Simulation summary

Crystal, Space group, Case, Functional, Absolute Seebeck coefficient S(T = 900 K) at doping level N = 1e+18 cm⁻³ [μV K⁻¹], Absolute Seebeck coefficient S(T = 900 K) at doping level N = 1e+19 cm⁻³ [μV K⁻¹], Absolute Seebeck coefficient S(T = 900 K) at doping level N = 1e+20 cm⁻³ [μV K⁻¹], Absolute Seebeck coefficient S(T = 900 K) at doping level N = 1e+21 cm⁻³ [μV K⁻¹]
In2Sn3S7, P21/m, electrons, HSE06+SOC, -572, -475, -281, -100